CeMgCu2 (space group P63/mmc) was studied in r2SCAN, where its plasma frequency equals 3.31 eV, its resistivity times mean free path equals 14.1 ×10⁻¹⁶ Ω m², its lowest plasma frequency equals 2.57 eV, its highest plasma frequency equals 3.63 eV, its resistivity times mean free path along best axis equals 12.0 ×10⁻¹⁶ Ω m² and its resistivity times mean free path along worst axis equals 21.8 ×10⁻¹⁶ Ω m². SrAuZn2Al (space group Imm2) was studied in r2SCAN, where its plasma frequency equals 5.58 eV, its rms Fermi velocity equals 7.15 ×10⁵ m/s, its resistivity times mean free path equals 12.1 ×10⁻¹⁶ Ω m², its lowest plasma frequency equals 4.83 eV, its highest plasma frequency equals 6.06 eV and its resistivity times mean free path along best axis equals 10.3 ×10⁻¹⁶ Ω m². Within r2SCAN, La4PdPt3 (space group Pmm2) is found to have a plasma frequency of 4.78 eV, a rms Fermi velocity of 5.55 ×10⁵ m/s, a resistivity times mean free path of 12.5 ×10⁻¹⁶ Ω m², a lowest plasma frequency of 3.84 eV, a highest plasma frequency of 5.56 eV and a resistivity times mean free path along best axis of 9.28 ×10⁻¹⁶ Ω m². Within r2SCAN, Mn2Ga2Sn (space group C2/m) is found to have a plasma frequency of 3.19 eV, a rms Fermi velocity of 4.60 ×10⁵ m/s, a resistivity times mean free path of 23.5 ×10⁻¹⁶ Ω m², a lowest plasma frequency of 2.60 eV, a highest plasma frequency of 3.46 eV and a resistivity times mean free path along best axis of 20.2 ×10⁻¹⁶ Ω m². Within r2SCAN, Cu3MoS4 (space group P-43m) is found to have a plasma frequency of 0.96 eV, a rms Fermi velocity of 1.01 ×10⁵ m/s, a resistivity times mean free path of 58.6 ×10⁻¹⁶ Ω m² and a spin polarisation of current of 100 %. Within r2SCAN, Sc4Pd2Ga (space group R-3m) is found to have a plasma frequency of 3.07 eV, a rms Fermi velocity of 2.84 ×10⁵ m/s, a resistivity times mean free path of 15.8 ×10⁻¹⁶ Ω m², a lowest plasma frequency of 2.66 eV, a highest plasma frequency of 3.25 eV and a resistivity times mean free path along best axis of 14.1 ×10⁻¹⁶ Ω m². Zr2Ru5GaB2 (space group P4/mbm) was studied in r2SCAN, where its plasma frequency equals 3.41 eV, its rms Fermi velocity equals 3.17 ×10⁵ m/s, its resistivity times mean free path equals 15.6 ×10⁻¹⁶ Ω m², its lowest plasma frequency equals 2.62 eV, its highest plasma frequency equals 4.59 eV and its resistivity times mean free path along best axis equals 9.55 ×10⁻¹⁶ Ω m². LaSc2Fe (space group P4/mmm) was studied in r2SCAN, where its plasma frequency equals 4.21 eV, its rms Fermi velocity equals 3.63 ×10⁵ m/s, its resistivity times mean free path equals 11.3 ×10⁻¹⁶ Ω m², its lowest plasma frequency equals 2.54 eV, its highest plasma frequency equals 4.83 eV and its resistivity times mean free path along best axis equals 8.82 ×10⁻¹⁶ Ω m². TaCrP (space group P4/nmm) was studied in r2SCAN, where its plasma frequency equals 3.17 eV, its rms Fermi velocity equals 3.78 ×10⁵ m/s, its resistivity times mean free path equals 19.0 ×10⁻¹⁶ Ω m², its lowest plasma frequency equals 2.60 eV, its highest plasma frequency equals 3.42 eV and its resistivity times mean free path along best axis equals 16.3 ×10⁻¹⁶ Ω m². MnRh5In4 (space group P4/mmm) was studied in r2SCAN, where its plasma frequency equals 3.91 eV, its rms Fermi velocity equals 6.35 ×10⁵ m/s, its resistivity times mean free path equals 22.8 ×10⁻¹⁶ Ω m², its lowest plasma frequency equals 3.47 eV, its highest plasma frequency equals 4.11 eV and its resistivity times mean free path along best axis equals 20.1 ×10⁻¹⁶ Ω m². Ni15InAl4 (space group P4/mmm) was studied in r2SCAN, where its plasma frequency equals 3.91 eV, its rms Fermi velocity equals 3.55 ×10⁵ m/s, its resistivity times mean free path equals 13.4 ×10⁻¹⁶ Ω m², its lowest plasma frequency equals 3.49 eV, its highest plasma frequency equals 4.10 eV and its resistivity times mean free path along best axis equals 12.1 ×10⁻¹⁶ Ω m². ScZr2P (space group Cmcm) was studied in r2SCAN, where its plasma frequency equals 2.54 eV, its rms Fermi velocity equals 3.15 ×10⁵ m/s, its resistivity times mean free path equals 25.1 ×10⁻¹⁶ Ω m², its lowest plasma frequency equals 1.52 eV, its highest plasma frequency equals 3.51 eV and its resistivity times mean free path along best axis equals 13.9 ×10⁻¹⁶ Ω m². Rb2PuHfTe4 (space group P2/m) was studied in r²SCAN+rVV10, where its plasma frequency equals 1.48 eV, its rms Fermi velocity equals 2.46 ×10⁵ m/s, its resistivity times mean free path equals 63.1 ×10⁻¹⁶ Ω m², its lowest plasma frequency equals 0.12 eV, its highest plasma frequency equals 1.98 eV and its resistivity times mean free path along best axis equals 37.5 ×10⁻¹⁶ Ω m². LaAcTh2Sb4 (space group P2/m) was studied in r²SCAN+rVV10, where its plasma frequency equals 3.76 eV, its rms Fermi velocity equals 6.34 ×10⁵ m/s, its resistivity times mean free path equals 22.6 ×10⁻¹⁶ Ω m², its lowest plasma frequency equals 3.65 eV, its highest plasma frequency equals 3.88 eV and its resistivity times mean free path along best axis equals 21.6 ×10⁻¹⁶ Ω m². Within r2SCAN, Y2Pd5Ge3 (space group Cmc21) is found to have a plasma frequency of 2.35 eV, a rms Fermi velocity of 3.13 ×10⁵ m/s, a resistivity times mean free path of 29.7 ×10⁻¹⁶ Ω m², a lowest plasma frequency of 1.13 eV, a highest plasma frequency of 3.39 eV and a resistivity times mean free path along best axis of 15.2 ×10⁻¹⁶ Ω m². HfTiMnRh (space group F-43m) was studied in r2SCAN, where its plasma frequency equals 2.44 eV, its rms Fermi velocity equals 3.96 ×10⁵ m/s and its resistivity times mean free path equals 35.4 ×10⁻¹⁶ Ω m². Within r2SCAN, SrMgPdSn2 (space group I-4m2) is found to have a plasma frequency of 4.35 eV, a rms Fermi velocity of 6.77 ×10⁵ m/s, a resistivity times mean free path of 18.9 ×10⁻¹⁶ Ω m², a lowest plasma frequency of 4.23 eV, a highest plasma frequency of 4.41 eV and a resistivity times mean free path along best axis of 17.9 ×10⁻¹⁶ Ω m². Within r2SCAN, CrMn3Rh12 (space group P4/mmm) is found to have a plasma frequency of 4.76 eV, a rms Fermi velocity of 3.52 ×10⁵ m/s, a resistivity times mean free path of 8.34 ×10⁻¹⁶ Ω m², a lowest plasma frequency of 3.83 eV, a highest plasma frequency of 5.16 eV and a resistivity times mean free path along best axis of 7.19 ×10⁻¹⁶ Ω m². Within r²SCAN+rVV10, LiCl2F8 (space group C2/c) is found to have a plasma frequency of 0.59 eV, a rms Fermi velocity of 0.87 ×10⁵ m/s, a resistivity times mean free path of 126 ×10⁻¹⁶ Ω m², a lowest plasma frequency of 0.55 eV, a highest plasma frequency of 0.64 eV and a resistivity times mean free path along best axis of 107 ×10⁻¹⁶ Ω m². ScW2Tc3 (space group P4/mmm) was studied in r2SCAN, where its plasma frequency equals 3.80 eV, its rms Fermi velocity equals 5.33 ×10⁵ m/s, its resistivity times mean free path equals 20.0 ×10⁻¹⁶ Ω m², its lowest plasma frequency equals 3.07 eV, its highest plasma frequency equals 4.11 eV and its resistivity times mean free path along best axis equals 17.5 ×10⁻¹⁶ Ω m². LaGa6 (space group P4/nbm) was studied in r2SCAN, where its plasma frequency equals 3.99 eV, its rms Fermi velocity equals 8.89 ×10⁵ m/s, its resistivity times mean free path equals 29.6 ×10⁻¹⁶ Ω m², its lowest plasma frequency equals 2.81 eV, its highest plasma frequency equals 4.46 eV and its resistivity times mean free path along best axis equals 24.6 ×10⁻¹⁶ Ω m². Within r2SCAN, LuThPd2 (space group Amm2) is found to have a plasma frequency of 4.11 eV, a rms Fermi velocity of 4.34 ×10⁵ m/s, a resistivity times mean free path of 13.9 ×10⁻¹⁶ Ω m², a lowest plasma frequency of 3.52 eV, a highest plasma frequency of 4.60 eV and a resistivity times mean free path along best axis of 11.1 ×10⁻¹⁶ Ω m². Within r2SCAN, YSc5Ag4 (space group P4/mmm) is found to have a plasma frequency of 3.45 eV, a rms Fermi velocity of 3.51 ×10⁵ m/s, a resistivity times mean free path of 15.8 ×10⁻¹⁶ Ω m², a lowest plasma frequency of 1.47 eV, a highest plasma frequency of 4.09 eV and a resistivity times mean free path along best axis of 11.5 ×10⁻¹⁶ Ω m². La4IrTeS2 (space group P2/m) was studied in r²SCAN+rVV10, where its plasma frequency equals 2.39 eV, its rms Fermi velocity equals 3.17 ×10⁵ m/s, its resistivity times mean free path equals 30.1 ×10⁻¹⁶ Ω m², its lowest plasma frequency equals 1.87 eV, its highest plasma frequency equals 2.85 eV and its resistivity times mean free path along best axis equals 22.4 ×10⁻¹⁶ Ω m².